First-principles data

ordered Ga₀.₈Al₀.₂As₀.₂P₀.₈ (Imm2, orthorhombic) by HSE06 -> calculated band gap 2.19 eV
NaEuB12 (Fm-3m) by r²SCAN -> NN B–B separation 1.66 Å, distance between the nearest europium and boron atoms 3.05 Å, distance between the nearest sodium and boron atoms 3.05 Å
LiTlAgBr₃ (P2₁/m, monoclinic) by r2SCAN+rVV10 -> distance between the nearest lithium and bromine atoms 2.56 Å, distance between the nearest silver and bromine atoms 2.66 Å, distance between the nearest thallium and bromine atoms 3.20 Å
Ba5Ge2Bi (I4/mcm) by r²SCAN -> interstitial electron count per f.u. 0.19
Ba₂CaWO₆ (C2/m, monoclinic), electrons as charge carriers by r2SCAN+SOC -> thermopower at 900 K for a doping level of 1e+18 cm⁻³ -747 μV K⁻¹, thermopower at 900 K for a doping level of 1e+19 cm⁻³ -549 μV K⁻¹, thermopower at 900 K for a doping level of 1e+20 cm⁻³ -352 μV K⁻¹, thermopower at 900 K for a doping level of 1e+21 cm⁻³ -165 μV K⁻¹
CaRuGe (P4/nmm, tetragonal) by r²SCAN -> formation energy from the elements -0.60 eV atom⁻¹
ordered Mg₀.₅Zn₀.₅Pd₂ (C2/m, monoclinic) by r²SCAN -> G-modulus 48.3 GPa, elastic modulus 130 GPa, Poisson ratio 0.35, volumetric mass density 9.69 g cm⁻³, bulk modulus 144 GPa, universal anisotropy index A^U 2.5
Ta₂GeC (P6₃/mmc, hexagonal) by MACE-MPA-0 (machine-learned potential) -> C44 137.0 GPa, Poisson's ratio (Voigt–Reuss–Hill average) 0.300, longitudinal sound speed in the polycrystalline material 5.305 km/s, v_t (polycrystal) 2.836 km/s, Θ_D (elastic) 390.3 K
Mg4Cu3Ga (P4/mmm) by GGA-PBEsol -> D(E) averaged from about 0.2 eV below to about 0.2 eV above E_F 0.300 states/eV per atom
BaLa₂Co₃O₉ (Cm, monoclinic) by r2SCAN+U -> Co 3d electron count per atom (filled states) 6.9, centre of gravity of the occupied Co 3d states with respect to the Fermi energy -4.67 eV, O 2p electron count per atom (filled states) 5.0, centre of gravity of the occupied O 2p states with respect to the Fermi energy -3.04 eV
Ca₂CoPoO₆ (P2₁/c, monoclinic) by r2SCAN+U -> magnetic moment per atom 0.00 μB per atom
BaCuSi2P3 (P21/m), Ba vacancy, in the growth that favours it most by r2SCAN with HSE06 band edges (remark: further charges may be stable) -> defect formation energy ΔH_D,q (q = -2, E_F = E_V) 3.14 eV
Lu₂BiPO₆ (R3m, rhombohedral) by GGA-PBEsol (remark: doubtful: two programs disagree under PBEsol) -> average volume per atom 16.4 Å³ per atom
CdGa₄P₄S (R3m, rhombohedral), V(P), site 3a at 0 0 0.05 by r2SCAN with HSE06 band edges (remark: further charges may be stable) -> zero-phonon line for electron capture in charge state +1 1.20 eV, Franck–Condon shift for electron capture at charge +1 0.39 eV, average phonon energy ⟨ħω⟩ for electron trapping at a defect of charge +1 20 meV, lower bound on the Huang–Rhys factor S for electron capture in charge state +1 19.9, classical activation energy for non-radiative electron capture by a centre of charge +1 0.41 eV, emission maximum assuming radiative electron capture by a center of charge +1 0.80 eV
Sr₂Rh₂CuGe₃ (Amm2, orthorhombic) by r²SCAN -> C11 173 GPa, C12 60.5 GPa, C13 51.9 GPa, C22 136 GPa, C23 74.3 GPa, C33 121 GPa
LuRu2 (Fd-3m) by MS2 (remark: doubtful: it includes the strain energy of another functional's geometry) -> formation energy from the elements -0.28 eV atom⁻¹